Q: What does r²SCAN+rVV10 give for RbScTe2 (space group P63/mmc)?
A: The density of states effective mass for electrons is 1.8 mₑ, the effective density of states in the conduction band at 300 K is 6.3e+19 cm⁻³, the energy of the next conduction band above the lowest one is 0.06 eV, the effective mass of a hole (m*h) is 0.50 mₑ, the density-of-states mass md* for holes is 1.7 mₑ and the effective density of states for holes at T = 300 K is 5.6e+19 cm⁻³.

Q: What does r²SCAN+rVV10 give for Tl2MnHf2Se6 (space group C2/m)?
A: The density of states effective mass for electrons is 2.9 mₑ, the effective density of states in the conduction band at 300 K is 1.2e+20 cm⁻³, the energy separation to the next conduction band of the same spin is 0.01 eV, the effective mass of a hole (m*h) is 0.66 mₑ, the density-of-states mass md* for holes is 1.6 mₑ and the effective density of states for holes at T = 300 K is 4.9e+19 cm⁻³.

Q: What does r²SCAN+rVV10 give for C14H14ClNO5 (space group P21)?
A: The density of states effective mass for electrons is 11 mₑ, the effective density of states in the conduction band at 300 K is 9.2e+20 cm⁻³, the energy of the next conduction band above the lowest one is 0.02 eV, the effective mass of a hole (m*h) is 4.1 mₑ, the density-of-states mass md* for holes is 6.6 mₑ and the effective density of states for holes at T = 300 K is 4.2e+20 cm⁻³.

Q: What does r²SCAN+U give for TbNi(SO4)(OH)3 (space group P212121)?
A: The density of states effective mass for electrons is 21 mₑ, the effective density of states in the conduction band at 300 K is 2.5e+21 cm⁻³, the energy separation to the next conduction band of the same spin is 0.00 eV, the ΔE from CBM to opposite-spin CBM is 0.60 eV, the effective mass of a hole (m*h) is 6.2 mₑ and the density-of-states mass md* for holes is 5.7 mₑ.

Q: What does DFT (r2SCAN) give for ordered CaHf0.5Ti0.5N2 (space group P2/m)?
A: The density of states effective mass for electrons is 0.62 mₑ, the effective density of states in the conduction band at 300 K is 1.2e+19 cm⁻³, the energy of the next conduction band above the lowest one is 0.00 eV, the effective mass of a hole (m*h) is 0.45 mₑ, the density-of-states mass md* for holes is 0.64 mₑ and the effective density of states for holes at T = 300 K is 1.3e+19 cm⁻³.

Q: What does DFT (r2SCAN) give for PuClF2 (space group Cmcm)?
A: The density of states effective mass for electrons is 12 mₑ, the effective density of states in the conduction band at 300 K is 1e+21 cm⁻³, the energy separation to the next conduction band of the same spin is 0.00 eV, the ΔE from CBM to opposite-spin CBM is 1.65 eV, the effective mass of a hole (m*h) is 27 mₑ and the density-of-states mass md* for holes is 15 mₑ.

Task: estimate the DFT (r2SCAN) result for RaGaAtO6 (space group P312).
Answer: density of states effective mass for electrons 0.59 mₑ, effective density of states in the conduction band at 300 K 1.1e+19 cm⁻³, energy of the next conduction band above the lowest one 4.55 eV, effective mass of a hole (m*h) 3.2 mₑ, density-of-states mass md* for holes 9.0 mₑ and effective density of states for holes at T = 300 K 6.8e+20 cm⁻³

Task: estimate the r²SCAN+U+rVV10 result for K6FeCl8 (space group Immm).
Answer: density of states effective mass for electrons 8.2 mₑ, effective density of states in the conduction band at 300 K 5.9e+20 cm⁻³, energy separation to the next conduction band of the same spin 0.21 eV, ΔE from CBM to opposite-spin CBM 0.60 eV, density-of-states mass md* for holes 9.1 mₑ and effective density of states for holes at T = 300 K 6.9e+20 cm⁻³

Q: What does r²SCAN+rVV10 give for C20H13ClO3 (space group P-1)?
A: The density of states effective mass for electrons is 9.8 mₑ, the effective density of states in the conduction band at 300 K is 7.7e+20 cm⁻³, the energy of the next conduction band above the lowest one is 0.00 eV, the effective mass of a hole (m*h) is 14 mₑ, the density-of-states mass md* for holes is 13 mₑ and the effective density of states for holes at T = 300 K is 1.2e+21 cm⁻³.

Task: estimate the DFT (r2SCAN) result for MgCu2P4 (space group Fddd).
Answer: density of states effective mass for electrons 0.32 mₑ, effective density of states in the conduction band at 300 K 4.4e+18 cm⁻³, energy of the next conduction band above the lowest one 0.24 eV, effective mass of a hole (m*h) 0.53 mₑ, density-of-states mass md* for holes 0.82 mₑ and effective density of states for holes at T = 300 K 1.9e+19 cm⁻³

Q: What does r²SCAN+U give for Li8CoO5F (space group P1)?
A: The density of states effective mass for electrons is 25 mₑ, the effective density of states in the conduction band at 300 K is 3.2e+21 cm⁻³, the energy separation to the next conduction band of the same spin is 0.34 eV, the ΔE from CBM to opposite-spin CBM is 0.00 eV, the effective mass of a hole (m*h) is 18 mₑ and the density-of-states mass md* for holes is 10 mₑ.

Task: estimate the DFT (r2SCAN) result for Li5TcO6 (space group C2/m).
Answer: density of states effective mass for electrons 2.8 mₑ, effective density of states in the conduction band at 300 K 1.2e+20 cm⁻³, energy of the next conduction band above the lowest one 0.29 eV, effective mass of a hole (m*h) 2.7 mₑ, density-of-states mass md* for holes 7.1 mₑ and effective density of states for holes at T = 300 K 4.8e+20 cm⁻³